DFT results

According to r2SCANh, MgSn7Nb8O28 (C2) has a unit-cell volume (88 atoms) of 1254 Å³. According to GGA-PBE, MoSi4W (C2/m) has a unit-cell volume of 327.2 Å³ and a number of formula units Z of 4. At the r2SCAN+SOC level, HgS5Sn4 (R-3m) shows a unit-cell volume (hexagonal axes) of 711.6 Å³ and a number of atoms in the cell of 30. According to LDA, C4Ta3W (Pmmm) has a unit-cell volume of 84.90 Å³, a number of formula units Z of 1 and a volume per atom of 10.61 Å³. According to r²SCAN, Bi2CsRbSn2 (Cm) has a unit-cell volume (24 atoms) of 1024 Å³. According to PET-MAD-S 1.6 (machine-learned potential), GaTaTiZn (I-4m2) has a unit-cell volume of 124.4 Å³ and a number of atoms in the cell of 8. At the PET-OMAD-S (machine-learned potential) level, Ir2Rh3 (P21/m) shows a unit-cell volume of 137.1 Å³, a number of formula units Z of 2 and a volume per atom of 13.71 Å³. At the r2SCAN+rVV10 level, Br4CsIn (Pnma) shows a unit-cell volume (Z = 4) of 944.4 Å³ and a volume per atom of 39.35 Å³. At the HSE06+D3 level, SiSeS (P21/c) shows a unit-cell volume of 286.2 Å³, a number of atoms in the cell of 12 and a volume per atom of 23.85 Å³. According to PET-OMat-S (machine-learned potential), AgCoNiAl3 (P3m1) has a unit-cell volume (Z = 1) of 80.10 Å³ and a volume per atom of 13.35 Å³. At the HSE06 level, BiGaMg2O6 (R3) shows a unit-cell volume (hexagonal axes, Z = 3) of 329.4 Å³ and a volume per atom of 10.98 Å³. At the r²SCAN level, NbOF2 (P4/mmm) shows a unit-cell volume of 64.03 Å³ and a number of formula units Z of 1. According to HSE06, CFO3Rb2Tl (P21/m) has a unit-cell volume of 317.6 Å³ and a number of formula units Z of 2. According to HSE06, B2BaO6Sn (R-3) has a unit-cell volume (hexagonal axes, 30 atoms) of 387.3 Å³. According to GGA-PBEsol, Sn2Si3Ge5 (I-4m2) has a unit-cell volume of 478.0 Å³ and a number of formula units Z of 2. At the SevenNet-0 (machine-learned potential) level, ClNi (Fm-3m) shows a unit-cell volume of 121.9 Å³, a number of atoms in the cell of 8 and a volume per atom of 15.24 Å³. According to HSE06, CaCrOTe (Pmn21) (remark: doubtful) has a unit-cell volume (16 atoms) of 346.6 Å³. According to GGA-PBEsol, AlB2Fe2 MAB phase has a unit-cell volume (Z = 2) of 88.74 Å³. According to r²SCAN, Be2Sc3Si4 (C2/m) has a unit-cell volume of 278.3 Å³ and a number of formula units Z of 2. According to r²SCAN, BaMnPSb (P4/nmm) has a unit-cell volume of 214.9 Å³, a number of formula units Z of 2 and a volume per atom of 26.86 Å³. According to GFN1-xTB (tight binding), wurtzite InAs (P63mc) has a unit-cell volume (Z = 2) of 112.4 Å³. At the r²SCAN level, F4K2OTe (Cmcm) shows a unit-cell volume (Z = 4) of 554.4 Å³ and a volume per atom of 17.33 Å³. According to r²SCAN, ZrTi3 (Cmcm) has a unit-cell volume of 302.1 Å³ and a number of atoms in the cell of 16. At the r²SCAN level, MoRu2RhAl2 (P4mm) shows a unit-cell volume (Z = 1) of 82.04 Å³. According to GGA-PBEsol, CoRu5Ni6Cu3 (P31m) has a unit-cell volume (Z = 1) of 175.9 Å³ and a volume per atom of 11.73 Å³. According to HSE06, SSe3Sn4 (Pmmm) has a unit-cell volume of 211.3 Å³, a number of formula units Z of 1 and a volume per atom of 26.41 Å³. According to r²SCAN, scheelite-type DyF4Li has a unit-cell volume (24 atoms) of 284.6 Å³. At the GGA-PBEsol level, Na3OS2 (P3) shows a unit-cell volume (12 atoms) of 228.6 Å³ and a volume per atom of 19.05 Å³. At the r²SCAN level, K2O2 (Cmce) shows a unit-cell volume of 300.3 Å³ and a number of atoms in the cell of 16. At the GGA-PBEsol level, CdMg2Sc (I4/mmm) shows a unit-cell volume of 341.7 Å³ and a number of formula units Z of 4. According to vdW-DF3-opt1, AlGaIn2P3Sb (Pm) has a unit-cell volume of 199.7 Å³ and a number of atoms in the cell of 8. According to HSE06, Cd6Au (R-3) has a unit-cell volume (hexagonal axes, 21 atoms) of 445.9 Å³.